{"formula": "K7(O2)6Cl", "sg": "R-3", "xc": "DFT (r2SCAN)", "nearest-neighbour O–O distance [angstrom]": 1.33, "shortest K–O bond length [angstrom]": 2.76, "shortest K–Cl bond length [angstrom]": 3.15}
{"formula": "BaAgO2", "sg": "Cmcm", "xc": "hybrid DFT (HSE06)", "calculated bandgap energy [eV]": 0.00}
{"formula": "Cs3NiF7", "sg": "P4/mbm", "xc": "r2SCAN+U", "high-frequency relative permittivity": 2.53, "ionic dielectric constant": 4.74, "n": 1.59, "birefringence magnitude": 0.017, "R (below E_g)": 0.052, "electronic contribution to the polarizability [Å³ per formula unit]": 17.1}
{"formula": "Zn(HSeO₃)₂·4H₂O", "sg": "C2/c", "xc": "r2SCAN+rVV10 shifted to the HSE06 gap", "direct absorption onset at α = 1 μm⁻¹ [eV]": 6.55, "calculated absorption edge offset above E_g [eV]": 0.13, "direct absorption onset at α = 10 μm⁻¹ [eV]": 6.71, "direct contribution to the absorption coefficient at 589 nm [per μm]": 0.00, "limiting efficiency of a 0.5-micrometre-thick solar cell based on the direct absorption spectrum [%]": 0.0}
{"formula": "Ba2Nd2Tl2H", "sg": "I-4", "xc": "a learned potential, on a structure that the potential relaxed and DFT didn't", "V_MLIP (MLIP-relaxed geometry, not DFT-relaxed) [Å^3/atom]": 31.67, "MLIP formation energy (MLIP-relaxed structure, no DFT relaxation) [eV atom⁻¹]": -0.428, "MLIP energy above competing phases (MLIP-relaxed structure, no DFT relaxation) [meV/atom]": 73}
{"formula": "Y₄C₅(010) on cubic ZnS(110)", "xc": "r2SCAN+rVV10", "smallest cross-interface atomic separation [angstrom]": 1.97, "interface dipole potential [eV]": -1.53}
{"formula": "Hf₂VS₆", "sg": "R-3", "case": "at 1 GPa", "xc": "rev-vdW-DF2", "remark": "doubtful", "average DOS within approximately ±0.2 eV of the Fermi level [states/eV per atom]": 0.491}
{"formula": "altaite (PbTe)", "xc": "r2SCAN+rVV10", "ρ [g/cm³]": 8.10, "energy relative to competing phases [meV/atom]": -239, "cohesive energy E_c [eV atom⁻¹]": 3.27, "lab value": "density 8.22 g/cm³ (rock-salt), cohesive energy 465 kJ/mol (heats of formation)"}
{"formula": "C₆H₆CeNO₈S", "sg": "P-1", "xc": "r2SCAN+rVV10 shifted to the HSE06 gap", "589 nm refractive index along an indicatrix axis inclined at 20° to a": 1.58, "principal refractive index at 589 nm (7° from b)": 1.75, "589 nm refractive index for polarization 17° off the c-axis": 1.92}
{"formula": "Nb3Te0.75Sb0.25", "sg": "Pm-3n", "case": "random alloy", "xc": "DFT (r2SCAN)", "volume [Å^3/atom]": 18.3}
{"formula": "amorphous In2O3", "case": "Pt on In's site, mean over sites", "xc": "hybrid DFT (HSE06)", "remark": "this method failed its lab check; a learned potential made the glass; often metastable", "(+/0) CTL above the VBM [eV]": 2.68, "(+/0) CTL below the CBM [eV]": -0.56, "(0/−) CTL above the VBM [eV]": 2.16, "(0/−) CTL below the CBM [eV]": -0.04, "(+/−) CTL above the VBM [eV]": 2.42, "(+/−) CTL below the CBM [eV]": -0.30}
{"formula": "BaGeO₃(001) on PbZrO₃(011)", "xc": "r2SCAN+rVV10", "separation work [J m⁻²]": 1.16, "smallest cross-interface atomic separation [angstrom]": 2.08, "interface dipole potential [eV]": -1.17}
{"formula": "Nb₂CSe", "sg": "P6₃/mmc", "xc": "DFT (r2SCAN)", "G [GPa]": 79.2, "E [GPa]": 205, "Poisson ratio": 0.29, "ρ [g/cm³]": 7.69, "bulk modulus under hydrostatic loading [GPa]": 161, "elastic anisotropy (universal index)": 0.20}
{"formula": "MgIr₄B₄", "sg": "P4₂/n", "xc": "DFT (r2SCAN)", "absorptive part ε_2 of the interband dielectric function averaged from 800 to 2500 nm": 13}
{"formula": "Ba₆Pt₂Zn", "sg": "P-31m", "xc": "DFT (r2SCAN)", "bulk modulus K [GPa]": 18}
{"formula": "La₂MgVO₆", "sg": "R-3", "xc": "r2SCAN+U", "net magnetization [Bohr magnetons per atom]": 0.10}